Computed values

β-bismuth arsenate
functional: MACE-MPA-0 (machine-learned potential)
conventional cell volume (24 atoms): 317.0 Å³
volume per atom: 13.21 Å³

Li2CoCl4 (space group P2/m)
functional: r2SCAN+U
conventional cell volume: 133.6 Å³
number of formula units Z: 1
volume per atom: 19.09 Å³

CuAu-ordered GaP0.5As0.5 (space group P-4m2)
functional: PBE
conventional cell volume (4 atoms): 89.68 Å³

phosphorus oxybromide (space group Pnma)
functional: r2SCAN+rVV10
conventional cell volume: 545.0 Å³
number of formula units Z: 4
volume per atom: 27.25 Å³

ScAlBN3 (space group P-3m1)
functional: PBEsol
conventional cell volume: 122.1 Å³
number of formula units Z: 2

HfCo3B (space group Pm-3m)
functional: AM05
conventional cell volume (Z = 1): 54.94 Å³

InGaSb2 (space group Pmn21)
functional: LDA
conventional cell volume: 245.5 Å³
number of formula units Z: 2
volume per atom: 30.69 Å³

Ba2AcNbO6 (space group P21/c)
functional: r²SCAN
conventional cell volume: 335.4 Å³
number of atoms in the cell: 20
volume per atom: 16.77 Å³

ZnAl2SnAs4 (space group I-4)
functional: r²SCAN
conventional cell volume: 383.8 Å³
number of atoms in the cell: 16

TiAl5 (space group C2/m)
functional: HSE12s
conventional cell volume (Z = 2): 193.6 Å³
volume per atom: 16.13 Å³

InGa2AlP4 (space group Pm)
functional: PET-OMat-S (machine-learned potential)
conventional cell volume: 177.4 Å³
number of formula units Z: 1

zinc-blende indium nitride
functional: PBE
conventional cell volume: 128.9 Å³
number of formula units Z: 4